{"compound": "tetragonal SnF4(001)/cubic PbS(100) interface", "method": "r2SCAN+rVV10 with HSE06 band edges", "valence-band edge of SnF4 above that of PbS [eV]": -5.15, "conduction-band edge of SnF4 above that of PbS [eV]": -0.0458}
{"compound": "SnSSe", "space_group": "F-43m", "system": "(001) surface, 10.6 Å film", "method": "DFT (PBEsol)", "E_vac − E_CBM [eV]": 5.32}
{"compound": "ThOSe", "space_group": "P4/nmm", "method": "r2SCAN shifted to the HSE06 gap", "computed absorption threshold measured from the band-gap energy [eV]": 1.09, "optical absorption edge at 10 μm⁻¹ (direct transitions only) [eV]": 3.59, "direct optical absorption coefficient α at λ = 589 nm [per μm]": 0.12, "ideal PCE at 0.5 μm absorber thickness (direct transitions only) [%]": 7.8}
{"compound": "BiSbS3 (103)", "space_group": "Pnma", "system": "outermost layer S, subsurface S, S, BiSb (out of BiSbS) and BiSbS, from the bulk band edges", "method": "HSE06 hybrid DFT", "E_vac − E_CBM [eV]": 3.97}
{"compound": "Ba2SrCl6", "space_group": "P-62m", "method": "r2SCAN meta-GGA", "lowest optical-branch frequency at the BZ center (negative for an imaginary mode) [cm⁻¹]": 54.62, "ε∞ (isotropic average)": 3.099, "isotropically averaged refractive index n(λ → ∞)": 1.760, "birefringence n∥ − n⊥ relative to the optic axis": -0.027}
{"compound": "CuAgIn12Bi2", "space_group": "I4/mmm", "method": "r2SCAN+SOC", "mean density of states in a window of roughly ±0.4 eV centred on EF [states/eV per atom]": 0.420}
{"compound": "sudovikovite (PtSe2)", "system": "+1% uniaxial strain along [11-20]", "method": "HSE12s+SOC", "mean density of states in a window of roughly ±0.2 eV centred on EF [states/eV per atom]": 0.090}
{"compound": "HfZr3W4Ag4", "space_group": "I4mm", "method": "PET-OMat-S (machine-learned potential)", "formation energy from the elements [eV/atom]": -0.02}
{"compound": "monolayer SnSe on TiS2", "method": "r2SCAN+rVV10 with HSE06 band edges", "remark": "this method failed a lab check: a barrier's change between two contacts, against spectra", "Schottky barrier height for electrons [eV]": 1.54, "Schottky barrier height for holes [eV]": 0.00356}
{"compound": "Hf3ZrS6Se2", "space_group": "C2/m", "method": "rev-vdW-DF2", "remark": "doubtful", "effective mass of electrons [m_0]": 0.58}
{"compound": "CoPtSe4", "space_group": "P2/m", "system": "+1.5% uniaxial strain along [010]", "method": "rVV10", "mean density of states in a window of roughly ±0.2 eV centred on EF [states/eV per atom]": 0.375, "elastic strain energy [meV atom⁻¹]": 1.670, "σ_uniaxial (tensile > 0) [GPa]": 1.777}
{"compound": "VMo3 (010)", "space_group": "Immm", "system": "8.7 Å film", "method": "DFT-LDA", "remark": "doubtful", "mean density of states in a window of roughly ±0.2 eV centred on EF [states/eV per atom]": 0.789}
{"compound": "BaIr2Zn2B", "space_group": "P4/mmm", "method": "r2SCAN meta-GGA", "ratio of absorption cross-section to particle volume for a small sphere suspended in water at wavelengths of 400 to 700 nm [μm²/μm³]": 12, "ratio of absorption cross-section to particle volume for a small sphere suspended in water at wavelengths of 700 to 1350 nm [μm²/μm³]": 5.7}
{"compound": "luzonite-type In0.25Ga0.75As", "system": "neutral In vacancy, In-rich", "method": "r2SCAN+rVV10", "defect formation energy without geometry optimisation [eV]": 4.10}
{"compound": "PtAsP", "space_group": "P213", "system": "temperature: 600, bands: hse06, doping: 21", "method": "Boltzmann transport at a constant relaxation time (r2SCAN's bands fitted to HSE06's, with spin-orbit coupling)", "Seebeck coefficient at 600 K and a hole concentration of 10²¹ cm⁻³ in the constant relaxation time approximation [uV/K]": 78, "conductivity mass for p-type doping of 10²¹ cm⁻³ at 600 K [m_0]": 0.31, "Fermi surface complexity factor at a hole concentration of 10²¹ cm⁻³ and 600 K": 9.3, "p-type PF_max (600 K, τ = 10 fs) [μW/(cm K²)]": 69.6, "maximum p-type power factor along the best axis at 600 K (τ = 10 fs) [μW/(cm K²)]": 69.6, "ratio of the maximum p-type power factor along the best axis to the worst-axis power factor at the same carrier concentration and 600 K": 1.0}
{"compound": "TlSe-type InGaTe2", "space_group": "I4/mcm", "method": "r2SCAN + spin-orbit coupling", "remark": "The undoped crystal's own electrons and holes change the coefficient by 10 μV/K or more up to 10²⁰ per cm³ at 300 K, up to 10²⁰ at 600 K and up to 10²⁰ at 900 K, and the second set's often at heavier doping and lower temperature too. Those values, of which some even have their sign reversed, hang on the overlap, and on giving electrons and holes the same relaxation time. r2SCAN can close a real gap. HSE06 gives these bands a gap of 0.05 eV", "relaxation-time-normalized electrical conductivity of the undoped crystal at 300 K [×10¹⁸ per Ω m s]": 4.5, "relaxation-time-normalized electrical conductivity of the undoped crystal at 600 K [×10¹⁸ per Ω m s]": 8.8, "relaxation-time-normalized electrical conductivity of the undoped crystal at 900 K [×10¹⁸ per Ω m s]": 14}